According to r2SCAN meta-GGA, trigonal La2Pd6Zn (space group P-3m1) has a worst-axis ρ0λ of 33.1 ×10⁻¹⁶ Ω m².